DFT results

Formula  Space group  Method  Result
HfNi2B2  I4/mmm  SevenNet-l3i5 (machine-learned potential)  cell volume V 103.7 Å³; number of atoms in the cell 10
CdSnP2 chalcopyrite  -  r2SCAN+D3(BJ)  volume of the unit cell 402.1 Å³; number of formula units Z 4
ZrRu3C  Pm-3m, no. 221  LAK  conventional cell volume (5 atoms) 70.09 Å³; volume per atom 14.02 Å³
AgHg2GaSe4  I-42m, no. 121  r2SCAN meta-GGA  cell volume V (Z = 2) 434.6 Å³; volume per atom 27.16 Å³
monoclinic InSe  C2/m, no. 12  PBE+D3(BJ)  unit cell volume 207.3 Å³; number of atoms in the cell 8
Ni4Pd4Cu  I4/mmm  r2SCAN meta-GGA  unit-cell volume 228.6 Å³; number of formula units Z 2
TiNbNi2Zn2  P-3m1  rVV10  cell volume V (Z = 1) 84.08 Å³; volume per atom 14.01 Å³
ordered In0.5Ga0.5Sb0.5As0.5  P3m1, no. 156  r2SCAN meta-GGA  unit cell volume 345.7 Å³; number of atoms in the cell 12; volume per atom 28.81 Å³
melilite-type Sr2MnSi2O7  -  r2SCAN+U  unit cell volume 342.0 Å³; number of atoms in the cell 24
Sc3Ru2Si4  C2/m  r2SCAN meta-GGA  unit-cell volume (18 atoms) 297.2 Å³
Ir  Im-3m, no. 229  DFT (PBE)  volume of the conventional unit cell 30.15 Å³; number of atoms in the cell 2
Au2InBi2  P63/mmc, no. 194  r2SCAN+rVV10  unit cell volume 258.1 Å³; number of atoms in the cell 10